hybrid DFT (HSE06) gives Co2S3 (Pbcn) a computed least direct gap of 0.80 eV, a computed band gap with spin-orbit coupling of 0.78 eV and a computed least direct gap with spin-orbit coupling of 0.78 eV.
DFT (r2SCAN) gives Sc6Ir5Ag (#71) an interband ε2 (0.5 eV) of 87, an interband ε2 (0.75 eV) of 85, an interband ε2 (1 eV) of 52, an interband ε2 (1.25 eV) of 37, an interband ε2 (1.5 eV) of 21 and an interband ε2 (2 eV) of 12.
DFT (r2SCAN) predicts that Ca2Sc3Ge4 (#62) has a net magnetic moment of 0.00 μB per atom.
HSEsol predicts that BaPtSe6 (#2) has a computed band gap of 1.13 eV.
MACE-MPA-0 (machine-learned potential) predicts that ordered LaPtSb0.25P0.75 (#44) has a formation energy of -1.34 eV per atom.
r²SCAN+rVV10 predicts that NdCuTe2 (#14) (remark: 4f moments left out) has a net magnetic moment of 0.00 μB per atom.
DFT (r2SCAN) predicts that a Ba4Mn2TaSbO11F(114) slab (#107) has a surface energy of 1.14 J/m².
r²SCAN+SOC predicts that MnRh4CuAl2 (#123) has an orbital moments (spins along b, Rh) of -0.004 μB and an orbital moments (spins along c, Rh) of -0.004 μB.